compound	space group	case	theory	average phonon linewidth-to-frequency ratio at 300 K from the Boltzmann transport equation with r2SCAN+U [%]	proportion of κ_lat due to intermode phonon tunnelling at 300 K (Boltzmann transport, r²SCAN+U) [%]
lithium nickelate	#12	temperature: 300	Boltzmann equation in r2SCAN+U	2.20	2.00
MgNiMnF6	P-421m	temperature: 300	Boltzmann equation in r2SCAN+U	2.00	8.52
La2MgMnO6	#14	temperature: 300, grain: 50	Boltzmann equation in r2SCAN+U	2.33	11.80